DFT results

| crystal | symmetry | case | theory | computed electronic band gap [eV] |
|---|---|---|---|---|
| C₃₈H₃₂Cl₄Si₂ | #2 | - | hybrid DFT (HSE06) | 4.09 |
| monoclinic AlNbO₄ | - | (001)-plane biaxial strain: +1% | hybrid DFT (HSE06) | 5.09 |
| Co1 Cu1 Ni1 | #129 | (100) face, 3.7 Å thick film | hybrid DFT (HSE06) | 0.00 |
| ordered Mg₀.₂₅Cd₀.₂₅Zn₀.₅BeTe₂ | #81 | - | hybrid DFT (HSE06) | 2.86 |
| Ir1 O4 Ta1 | #109 | - | hybrid DFT (HSE06) | 2.52 |
| Ba1 In1 Pd1 | #198 | - | hybrid DFT (HSE06) | 0.00 |
| Cr1 Pd15 Sb4 | #123 | - | DFT (r2SCAN) | 0.00 |
| Ti3V3MoCo | R-3 | - | r2SCAN+rVV10 | 0.00 |